{"formula": "trigonal Mg6Se5O", "sg": "P31m", "xc": "DFT-PBEsol", "theoretical band gap [eV]": 1.94}
{"formula": "Zn5TeSe4", "sg": "I-4m2", "xc": "hybrid DFT (HSE06)", "theoretical band gap [eV]": 2.07}